First-principles data

Crystal & Symmetry & measured & Functional & Remark & Pugh's ratio B/G & v$_l$ [km s⁻¹] & Transverse wave speed c$_T$ [km s⁻¹] & Average speed of sound [km s⁻¹] & Debye characteristic temperature [K] & Minimal lattice thermal conductivity (k$_{min}$) [W/mK] \\
\hline
Fe$_3$VSe$_4$ & P$\bar{4}$ & - & r2SCAN meta-GGA & - & 1.96 & 3.41 & 1.88 & 2.09 & 223 & 0.51 \\
MgIrGa4 & Pmma & - & r2SCAN meta-GGA & metallic, and in good metals electrons carry most of the heat & 2.34 & 4.37 & 2.28 & 2.55 & 294 & 0.75 \\
Ba$_6$NiPdAu$_2$ & R3 & - & r2SCAN meta-GGA & metallic, and in good metals electrons carry most of the heat & 2.37 & 2.46 & 1.28 & 1.43 & 123 & 0.23 \\
Cs2CeCl6 & P-3m1 & - & r2SCAN+rVV10 & - & 1.91 & 2.90 & 1.61 & 1.79 & 169 & 0.34 \\
Sc$_5$HfP$_6$ & C2/m & - & r2SCAN meta-GGA & metallic, and in good metals electrons carry most of the heat & 1.42 & 6.98 & 4.20 & 4.65 & 523 & 1.2 \\
YMnW$_2$O$_8$ & P$\bar{1}$ & - & r2SCAN+U & - & 2.67 & 5.35 & 2.67 & 3.00 & 388 & 1.1 \\
monocalcium silicate-walstromite & - & longitudinal speed of sound = 7.48 km/s (wollastonite), transverse speed of sound = 4.26 km/s (wollastonite), Debye temperature = 594 K (wollastonite, from elastic constants) & r2SCAN meta-GGA & - & 1.92 & 6.75 & 3.74 & 4.16 & 534 & 1.5 \\
NiRh$_2$Al$_4$ & R$\bar{3}$m & - & r2SCAN meta-GGA & metallic, and in good metals electrons carry most of the heat & 2.01 & 6.66 & 3.64 & 4.06 & 499 & 1.3 \\
NdTa$_3$O$_9$ & P2$_1$/m & - & r2SCAN meta-GGA & - & 1.57 & 5.73 & 3.36 & 3.73 & 473 & 1.3 \\
BaNb2O3(PO4)2 & R-3c & - & r2SCAN meta-GGA & - & 1.01 & 5.07 & 3.31 & 3.63 & 451 & 1.1 \\
Zn$_4$MnSe$_5$ & I$\bar{4}$ & - & r2SCAN+rVV10 & - & 2.56 & 4.38 & 2.22 & 2.49 & 261 & 0.61 \\
GaAsO$_4$ (gallium(III) arsenate) & C222$_1$ & - & r2SCAN meta-GGA & - & 0.89 & 3.45 & 2.31 & 2.53 & 306 & 0.75 \\